{"compound": "BiNbO6Sr2", "space_group": "I4/m, no. 87", "method": "r2SCAN", "volume of the conventional unit cell (20 atoms) [Å³]": 296.3}
{"compound": "RaCu4SnSe4", "space_group": "Amm2", "method": "HSE06", "unit-cell volume (20 atoms) [Å³]": 465.6}